Simulation summary

Task: estimate the r²SCAN result for the bismuth chromium sulfide BiCrS2 [R-3m].
Answer: logarithmic volume derivative of the magnetic moment 0.43 and modulus of hydrostatic compression 75.7 GPa

Task: estimate the r²SCAN+rVV10 result for Ba2PtGa intermetallic [R3m].
Answer: logarithmic volume derivative of the magnetic moment -2.54 and modulus of hydrostatic compression 13.9 GPa

Q: What does r²SCAN give for Y2Cu2Al intermetallic [Immm]?
A: The logarithmic volume derivative of the magnetic moment is 1.35 and the modulus of hydrostatic compression is 82.8 GPa.

Q: What does r²SCAN give for V5Ni4Pd intermetallic [P4/mmm]?
A: The logarithmic volume derivative of the magnetic moment is 7.25 and the modulus of hydrostatic compression is 193 GPa.

Q: What does r²SCAN give for MnCu3Al4 [P4/mmm]?
A: The logarithmic volume derivative of the magnetic moment is 1.09 and the modulus of hydrostatic compression is 128 GPa.

Task: estimate the r²SCAN result for the lanthanum manganese tin carbide La21Mn8Sn7C12 [Fm-3m].
Answer: logarithmic volume derivative of the magnetic moment 1.64 and modulus of hydrostatic compression 62.3 GPa

Q: What does r²SCAN give for ZrNi2Ir intermetallic [P4/mmm]?
A: The logarithmic volume derivative of the magnetic moment is 7.53 and the modulus of hydrostatic compression is 210 GPa.

Q: What does r²SCAN+rVV10 give for the chromium molybdenum selenide Cr3MoSe8 [Pm]?
A: The logarithmic volume derivative of the magnetic moment is 0.65 and the modulus of hydrostatic compression is 32.8 GPa.

Q: What does r²SCAN give for the sodium barium palladium oxide NaBa3PdO6 [R-3c]?
A: The logarithmic volume derivative of the magnetic moment is 0.11 and the modulus of hydrostatic compression is 90.3 GPa.

Q: What does r²SCAN give for VPd7 intermetallic [I4/mmm]?
A: The logarithmic volume derivative of the magnetic moment is 2.44 and the modulus of hydrostatic compression is 182 GPa.

Q: What does r²SCAN give for Sr2Fe2Ge2N [C2/m]?
A: The logarithmic volume derivative of the magnetic moment is 0.38 and the modulus of hydrostatic compression is 52.7 GPa.

Task: estimate the r²SCAN result for the titanium indium oxide Ti3InO [Pm-3m].
Answer: logarithmic volume derivative of the magnetic moment 1.91 and modulus of hydrostatic compression 138 GPa

Q: What does r²SCAN give for TiV5Mo2 intermetallic [I4/mmm]?
A: The logarithmic volume derivative of the magnetic moment is 4.44.

Task: estimate the r²SCAN+U result for Mn5In3O12 [P1].
Answer: logarithmic volume derivative of the magnetic moment 0.19 and modulus of hydrostatic compression 165 GPa

Task: estimate the r²SCAN result for CePd2As2 [I4/mmm].
Answer: logarithmic volume derivative of the magnetic moment 0.75 and modulus of hydrostatic compression 108 GPa

Task: estimate the r²SCAN+rVV10 result for the tantalum vanadium selenide Ta2VSe6 [C2/m].
Answer: logarithmic volume derivative of the magnetic moment 0.84 and modulus of hydrostatic compression 28.1 GPa

Q: What does r²SCAN give for the magnesium manganese boride MgMn2B6 [Immm]?
A: The logarithmic volume derivative of the magnetic moment is 2.14 and the modulus of hydrostatic compression is 175 GPa.

Q: What does r²SCAN give for Ti6In2N [P4/mmm]?
A: The logarithmic volume derivative of the magnetic moment is 3.07 and the modulus of hydrostatic compression is 118 GPa.

Task: estimate the r²SCAN result for Ti5NiGa4 intermetallic [P4/mmm].
Answer: logarithmic volume derivative of the magnetic moment 3.39 and modulus of hydrostatic compression 130 GPa

Task: estimate the r²SCAN result for the zirconium indium carbide Zr6In2C [P4/mmm].
Answer: logarithmic volume derivative of the magnetic moment 7.34 and modulus of hydrostatic compression 111 GPa

Q: What does r²SCAN give for the hafnium chromium antimonide HfCrSb4 [Cm]?
A: The logarithmic volume derivative of the magnetic moment is 0.91 and the modulus of hydrostatic compression is 58.6 GPa.

Q: What does r²SCAN give for MoNiPt6 intermetallic [C2/m]?
A: The logarithmic volume derivative of the magnetic moment is 2.24 and the modulus of hydrostatic compression is 259 GPa.

Q: What does r²SCAN give for Sc4Co2PdZn intermetallic [R-3m]?
A: The logarithmic volume derivative of the magnetic moment is 1.30 and the modulus of hydrostatic compression is 97.3 GPa.

Q: What does r²SCAN give for Y3Fe2B2N3 [I4/mmm]?
A: The logarithmic volume derivative of the magnetic moment is 2.21 and the modulus of hydrostatic compression is 161 GPa.

Q: What does r²SCAN give for the scandium cobalt phosphide Sc3Co4P4 [Immm]?
A: The logarithmic volume derivative of the magnetic moment is 6.49 and the modulus of hydrostatic compression is 162 GPa.

Task: estimate the r²SCAN result for Ti5Bi2 intermetallic [C2/m].
Answer: logarithmic volume derivative of the magnetic moment 4.94 and modulus of hydrostatic compression 106 GPa

Task: estimate the r²SCAN result for Ruddlesden–Popper Sr4Ru3O10 [Cmce].
Answer: logarithmic volume derivative of the magnetic moment 0.07

Q: What does r²SCAN give for Sr3PtGa3 intermetallic [C2/m]?
A: The logarithmic volume derivative of the magnetic moment is 0.66 and the modulus of hydrostatic compression is 40.6 GPa.

Q: What does r²SCAN give for Zr2CrCo3 [R-3m]?
A: The logarithmic volume derivative of the magnetic moment is 2.14 and the modulus of hydrostatic compression is 139 GPa.

Q: What does r²SCAN+rVV10 give for the lanthanum gallium telluride La2GaTe [Cmcm]?
A: The logarithmic volume derivative of the magnetic moment is -1.45 and the modulus of hydrostatic compression is 56.6 GPa.

Q: What does r²SCAN give for MgCoIn2 [Cmcm]?
A: The logarithmic volume derivative of the magnetic moment is 1.44 and the modulus of hydrostatic compression is 65.1 GPa.

Task: estimate the r²SCAN result for MnCu4In intermetallic [F-43m].
Answer: logarithmic volume derivative of the magnetic moment 0.27 and modulus of hydrostatic compression 126 GPa